Calculated properties

According to r2SCAN meta-GGA, AgAl3La (I4mm, #107) has a field gradient Vzz (La) of 5.92 ×10²¹ V/m², a field gradient's asymmetry (La) of 0.00, a quadrupole coupling size (La) of 29.5 MHz, a highest NQR line (La) of 6.32 MHz, a field gradient Vzz (Ag) of -1.08 ×10²¹ V/m² and a field gradient's asymmetry (Ag) of 0.00.
At the r2SCAN meta-GGA level, SiO2 (silicon dioxide) (Cm, #8) shows an electronic permittivity of 1.87, an ionic permittivity of 1.25, a refractive index of 1.37, a birefringence of 0.020, a reflectance below the gap of 0.024 and an electronic polarisability of 3.03 Å³ per formula unit. When SiO2 (amorphous) is measured, the electronic permittivity is 2.25 and the refractive index is 1.46 (infrared). When SiO2 (phase not stated) is measured, the size of the birefringence is 0.009.
According to r2SCAN meta-GGA, Al(IO3)3 (aluminum iodate) (P6_3, #173) has an electronic permittivity of 3.77, an ionic permittivity of 3.93, a refractive index of 1.94, a birefringence of 0.089, a reflectance below the gap of 0.102 and an electronic polarisability of 21.2 Å³ per formula unit.
At the HSE06 hybrid DFT level, AgAs2Cs4Cu (C2/m, #12) shows a theoretical band gap of 1.6 eV.
According to r2SCAN meta-GGA, Al2CO (R-3m) (remark: doubtful) has a lattice thermal conductivity along the c axis at 300 K of 14.10 W/(m K).
According to SCC-DFTB+LJ (tight binding), C24H28N2O4 (C2/c, #15) (pressure: 3 GPa) has a hole mass (harmonic mean over directions) of 3.344 m_e.
At the r2SCAN meta-GGA level, Na10OPd5S9 (P1, #1) (mid pair) shows an interaction energy of the pair (negative for attraction) of -0.080 eV.
According to r²SCAN+rVV10, C12H7F4I2NO (P-1, #2) has an energy above hull of 422 meV/atom, a cohesive energy of 4.82 eV/atom, a density of 2.50 g/cm³ and a formation energy with spin-orbit coupling of -0.260 eV/atom.
At the r²SCAN+rVV10 level, C10H13ClN6O3 (P-1) shows an electron mass (at 3° from a) of 3.2 m_e and an electron mass (at 14° from the normal to the ac plane) of 7.2 m_e.
According to r2SCAN meta-GGA, HgCr2S4 (mercury chromium sulfide) (Fd-3m, #227) (T = 300 K) has a frequency below which heat is carried in 100 nm grains (50%) of 140 cm-1 and a frequency below which heat is carried in 100 nm grains (90%) of 215 cm-1.
According to r²SCAN+rVV10, the (210) surface of LiBeSb (F-43m) has a surface energy of 1.1 J/m2.
At the r²SCAN+U level, Pb8Fe3F24 (P-1) shows an energy above hull of 0.0 meV/atom, a density of 7.43 g/cm³ and a formation energy with spin-orbit coupling of -2.522 eV/atom.
According to r²SCAN+rVV10, C16H8S4Se4 (P-1, #2) has a bulk modulus of 12 GPa.
According to r2SCAN meta-GGA, N6Sr7Ti (Pbcn, #60) has a hole mass (along a) of 5.9 m_e, a hole mass (along c) of 11 m_e and a hole mass (along b) of 21 m_e.
According to MS-B86bl, NiPd2Sn (P4/mmm, #123) has a density of states within about 0.2 eV of the Fermi level of 0.471 states/eV per atom and a mean Fermi velocity of 1.823 10⁵ m/s.
At the HSE06 hybrid DFT level, the CdMg3O4(100) surface (Pmn2_1, #31) (O-terminated, with 2 Mg beneath, from the bulk band edges) shows a surface electron affinity of 3.2 eV.